{"compound": "CaAl", "space_group": "Cmcm", "method": "r2SCAN meta-GGA", "unscreened intraband plasma energy [eV]": 4.01, "minimum Drude plasma frequency over polarization directions [eV]": 3.11, "ħω of the lowest plasmon [eV]": 11.70, "LSPR quality factor −ε′/ε″ (λ = 633 nm)": 0.35, "total solar absorptance of an opaque surface [%]": 40, "visible transmittance T_vis at a film thickness of 10 nm [%]": 32}
{"compound": "In₂AsP", "space_group": "#122", "method": "r2SCAN meta-GGA", "Fröhlich effective mass for holes [m₀]": 0.44, "Fröhlich effective mass for electrons [m₀]": 0.045}